Computed values

DFT-r2SCAN predicts that a dilute Ta impurity in orthorhombic Hf3CN2 (space group Immm) has a ΔH_sol(Ta) of -0.62 eV, a dissolution energy of tantalum at saturation of 0.40 eV and a volume change per Ta solute atom of -2.2 Å^3.